formula	space group	method	result
AuLuCs$_{2}$Br$_{6}$	Fm$\bar{3}$m	r2SCAN+rVV10	unit cell volume 1357 Å³; number of atoms in the cell 40
HfZrTi2Fe4Ir4Ga4	I-42m	r²SCAN	unit cell volume 446.0 Å³; number of formula units Z 2